Simulation summary

At the r2SCAN meta-GGA level, Ga2Y3Si3 (space group No. 63) shows an electrons per atom (filled shells, Si 3p) of 2.9 and a band centre from the Fermi level (filled shells, Si 3p) of -3.55 eV.
According to r2SCAN meta-GGA, AgAcS2 (space group No. 14) has an electrons per atom (filled shells, Ag 4d) of 9.8, a band centre from the valence band top (filled shells, Ag 4d) of -3.44 eV, an electrons per atom (filled shells, Ac 6d) of 1.8, an electrons per atom (filled shells, Ac 5f) of 0.5, a band centre from the valence band top (filled shells, Ac 5f) of -2.67 eV and an electrons per atom (filled shells, S 3p) of 4.7.
According to r2SCAN meta-GGA, TaV2Ga (space group P4/mmm) has an electrons per atom (filled shells, Ga 4p) of 2.6 and a band centre from the Fermi level (filled shells, Ga 4p) of -2.99 eV.
At the r2SCAN meta-GGA level, Sn3In4AgBa2 (space group No. 115) shows an electrons per atom (filled shells, Ba 5p) of 6.0, a band centre from the Fermi level (filled shells, Ba 5p) of -14.51 eV, an electrons per atom (filled shells, Ag 4d) of 9.8, a band centre from the Fermi level (filled shells, Ag 4d) of -4.81 eV, an electrons per atom (filled shells, In 5s) of 1.3 and a band centre from the Fermi level (filled shells, In 5s) of -5.65 eV.